DFT results

When hcp nickel (P63/mmc, hexagonal) is calculated with DFT-PBEsol, the unit-cell volume (2 atoms) is 20.81 Å³.
We ran DFT-r2SCAN on Na8Se3S (Pm-3m, cubic) and found that its unit-cell volume is 300.6 Å³, its number of atoms in the cell is 12 and its volume per atom is 25.05 Å³.
We ran DFT-r2SCAN on Na2KP3O9 (P-1, triclinic) and found that its cell volume is 397.8 Å³ and its number of atoms in the cell is 30.
When Sn2NaAs3 (Cmc21, orthorhombic) is calculated with DFT-PBEsol, the unit cell volume is 666.0 Å³ and the number of formula units Z is 4.
When CuAlTe2 (I-42d) is calculated with AM05, the volume of the conventional unit cell is 433.3 Å³ and the number of formula units Z is 4.
We ran PET-OMat-S (machine-learned potential) on AuCuRb2I2Br4 (Fmmm, orthorhombic) and found that its unit cell volume is 1465 Å³ and its number of formula units Z is 4.
We ran r²SCAN+rVV10 on AcCaI5 (P2/m, monoclinic) and found that its volume of the unit cell is 1238 Å³, its number of atoms in the cell is 28 and its volume per atom is 44.20 Å³.
When BN (F-43m) is calculated with DFT-r2SCAN, the volume of the unit cell is 47.04 Å³, the number of atoms in the cell is 8 and the volume per atom is 5.879 Å³.
When CoSc2As (Amm2, orthorhombic) is calculated with MACE-MPA-0 (machine-learned potential), the unit cell volume is 139.7 Å³ and the number of atoms in the cell is 8.
When ZrSr2CN4 (C2/m, monoclinic) is calculated with PET-MAD-S 1.6 (machine-learned potential), the cell volume (Z = 2) is 220.3 Å³.
We ran MACE-MPA-0 (machine-learned potential) on AlGaLu2O6 (R3, rhombohedral) and found that its volume of the unit cell (hexagonal axes, 30 atoms) is 343.9 Å³.
When ZnCd3Ca (I4mm, tetragonal) is calculated with AM05, the unit cell volume (10 atoms) is 228.4 Å³.
We ran DFT-r2SCAN on Eu4Cd2TlPb (P4/mmm) and found that its conventional cell volume is 245.5 Å³, its number of formula units Z is 1 and its volume per atom is 30.69 Å³.
We ran rev-vdW-DF2 on In4Cu (Pm-3m, cubic) and found that its cell volume V is 132.8 Å³ and its number of atoms in the cell is 5.
When PaRh3B (Pm-3m) is calculated with DFT-r2SCAN, the unit cell volume (5 atoms) is 74.80 Å³.
We ran DFT-r2SCAN on CrTi5 (Cmmm, orthorhombic) and found that its volume of the unit cell (Z = 2) is 194.1 Å³ and its volume per atom is 16.18 Å³.